Simulation summary

r2SCAN + SOC run on CaIn₂F₈ (space group C2/m) finished: SOC-induced valence-band spin splitting = 0.00 meV, valence-band spin-splitting coefficient α = 0.00 eV Å, spin-splitting energy ΔE (CB) = 0.00 meV, spin-splitting parameter α of the conduction band = 0.00 eV Å
r2SCAN + SOC run on C₈H₅NO₃ (space group P2₁/c) finished: SOC-induced valence-band spin splitting = 0.00 meV, valence-band spin-splitting coefficient α = 0.00 eV Å, spin-splitting energy ΔE (CB) = 0.00 meV, spin-splitting parameter α of the conduction band = 0.00 eV Å
r2SCAN + SOC run on Na₂ZnTi₃O₈ (space group R3m) finished: SOC-induced valence-band spin splitting = 0.00 meV, spin-splitting energy ΔE (CB) = 0.00 meV
r2SCAN + SOC run on K₂NiAs₂ (space group Cmcm) finished: SOC-induced valence-band spin splitting = 0.00 meV, valence-band spin-splitting coefficient α = 0.00 eV Å, spin-splitting energy ΔE (CB) = 0.00 meV, spin-splitting parameter α of the conduction band = 0.00 eV Å
r2SCAN + SOC run on Nb2Ir2GeSi (space group Pm) finished: SOC-induced valence-band spin splitting = 0.00 meV, spin-splitting energy ΔE (CB) = 0.00 meV, spin-splitting parameter α of the conduction band = 0.06 eV Å
r2SCAN + SOC run on C17H16BrNO3S (space group P-1) finished: SOC-induced valence-band spin splitting = 0.00 meV, valence-band spin-splitting coefficient α = 0.00 eV Å, spin-splitting energy ΔE (CB) = 0.00 meV, spin-splitting parameter α of the conduction band = 0.00 eV Å
r2SCAN + SOC run on CsNiCuH6 (space group P312) finished: SOC-induced valence-band spin splitting = 23 meV, valence-band spin-splitting coefficient α = 0.14 eV Å, spin-splitting energy ΔE (CB) = 19 meV
r2SCAN + SOC run on LiZn2ReN4 (space group Pmn21) finished: SOC-induced valence-band spin splitting = 0.00 meV, spin-splitting energy ΔE (CB) = 7 meV, spin-splitting parameter α of the conduction band = 0.13 eV Å
r2SCAN + SOC run on K₄O(NO₂)₂ (space group Ccce) finished: SOC-induced valence-band spin splitting = 0.00 meV, valence-band spin-splitting coefficient α = 0.00 eV Å, spin-splitting energy ΔE (CB) = 0.00 meV, spin-splitting parameter α of the conduction band = 0.00 eV Å
r2SCAN + SOC run on C₁₀H₁₁N₃O₃ (space group P1̄) finished: SOC-induced valence-band spin splitting = 0.00 meV, valence-band spin-splitting coefficient α = 0.00 eV Å, spin-splitting energy ΔE (CB) = 0.00 meV, spin-splitting parameter α of the conduction band = 0.00 eV Å
r2SCAN + SOC run on ordered Hg₀.₂Cd₀.₈Se (space group R3m) finished: SOC-induced valence-band spin splitting = 0.00 meV, spin-splitting energy ΔE (CB) = 0.00 meV, spin-splitting parameter α of the conduction band = 0.05 eV Å
r2SCAN + SOC run on Ra3OsO7 (space group P4/mbm) finished: SOC-induced valence-band spin splitting = 0.00 meV, valence-band spin-splitting coefficient α = 0.00 eV Å, spin-splitting energy ΔE (CB) = 0.00 meV, spin-splitting parameter α of the conduction band = 0.00 eV Å
r2SCAN + SOC run on CoPS (space group Pmn2₁) finished: SOC-induced valence-band spin splitting = 13 meV, spin-splitting energy ΔE (CB) = 0.00 meV
r2SCAN + SOC run on FrAl₂F₇ (space group P2/m) finished: SOC-induced valence-band spin splitting = 0.00 meV, valence-band spin-splitting coefficient α = 0.00 eV Å, spin-splitting energy ΔE (CB) = 0.00 meV, spin-splitting parameter α of the conduction band = 0.00 eV Å
r2SCAN + SOC run on LiTi₂N₃ (space group Immm) finished: SOC-induced valence-band spin splitting = 0.00 meV, valence-band spin-splitting coefficient α = 0.00 eV Å, spin-splitting energy ΔE (CB) = 0.00 meV, spin-splitting parameter α of the conduction band = 0.00 eV Å
r2SCAN + SOC run on Cs₂AlF₅ (space group Pmn2₁) finished: SOC-induced valence-band spin splitting = 1 meV, spin-splitting energy ΔE (CB) = 0.00 meV